| formula | functional | remark | vibrational entropy at 300 K [k_B per atom] | zero-point energy [meV/atom] |
|---|---|---|---|---|
| amorphous Al66La22Y12 oxide | r2SCAN+rVV10 | a learned potential made the glass | 2.10 | 78.3 |